InBiSe2(100) slab (C2/m), terminated by a half layer of Bi over a half layer of Bi and 2 Se
functional: r2SCAN+rVV10
work function Φ: 3.85 eV

ScTe2 (Immm), (011) surface
functional: r2SCAN+rVV10
work function Φ: 5.47 eV

MnAgSe2(11-20) slab (R3m), 3.7 Å slab
functional: DFT-PBEsol
remark: not the ground state
work function Φ: 4.72 eV

Heusler MnRu2Si(100) slab (Fm-3m), terminated by 2 Ru over MnSi
functional: DFT (r2SCAN)
work function Φ: 4.12 eV

ε-Fe2N-type ditungsten carbide(11-21) slab, terminated by a half layer of C over 3 W
functional: DFT (r2SCAN)
work function Φ: 4.72 eV
measured: W2C (phase not stated): work function = 4.58 eV (Richardson constant 190 A/cm2K2)

trichromium silicide (Cr3Si) (Pm-3n), (110) slab, terminated by a half layer of Cr over Cr and Si
functional: DFT (r2SCAN)
work function Φ: 4.41 eV
measured: Cr3Si (phase not stated): work function = 3.23 eV (1400 K, thermionic emission)

HgAu3(221) slab (Pm-3m)
functional: DFT-PBEsol
work function Φ: 4.86 eV

Al4NiSc2Si2, thin (001)-oriented layer, thickness: approx. 9 Å, indexing: ordered cell, substitution: Lu for outermost Sc
functional: optB88-vdW
work function Φ: 3.04 eV

GaTa5Si3(111) slab (Pnma)
functional: DFT (r2SCAN)
work function Φ: 4.21 eV

Ni2HfSi3(118) slab (I4/mmm), spin polarization neglected
functional: DFT (r2SCAN)
work function Φ: 4.71 eV

Co5Fe6Mn(010) slab (Cmmm)
functional: DFT (r2SCAN)
work function Φ: 4.83 eV

Ru3Ge7 (Im-3m), (110) surface
functional: DFT (r2SCAN)
work function Φ: 4.52 eV

LaIr2Si2 (I4/mmm), (103) surface
functional: DFT (r2SCAN)
work function Φ: 3.83 eV

TiLa3Sb5(10-11) slab (P63/mcm), terminated by a half layer of TiSb2 over La
functional: r2SCAN+rVV10
work function Φ: 4.14 eV

Nb2LaGe2(105) slab (I4/mmm)
functional: DFT-PBEsol
work function Φ: 3.35 eV

Al5Ni2Zr(001) slab (I4/mmm), terminated by 2 Al over Ni
functional: DFT (r2SCAN)
work function Φ: 3.84 eV

BiTi2Zr(010) slab (Cmcm)
functional: DFT (r2SCAN)
work function Φ: 3.89 eV

Ti2VGe6 (C222), (001) surface, 20.0 Å film
functional: MS-PBEl
work function Φ: 3.84 eV

Mo5Ti(310) slab (C2/m)
functional: DFT (r2SCAN)
work function Φ: 4.55 eV

Nb3AlC2 (P63/mmc), (10-11) surface, ending in Al (out of AlC) over Nb, Nb, C (out of AlC), Nb, C, AlC and Nb
functional: DFT (r2SCAN)
work function Φ: 4.00 eV

antiperovskite InSc3C(111) slab (Pm-3m), terminated by C over Sc3In
functional: DFT (r2SCAN)
work function Φ: 4.66 eV

Pt3FeV2(131) slab (Cmmm), terminated by Pt3FeV2 over Pt3FeV2
functional: DFT (r2SCAN)
work function Φ: 4.78 eV

BiPd3(001) slab (Pmma), terminated by PdBi over 4 Pd
functional: DFT (r2SCAN)
work function Φ: 4.65 eV

MnMoV6(001) slab (P4/mmm), terminated by VMo over 2 V
functional: DFT (r2SCAN)
work function Φ: 3.61 eV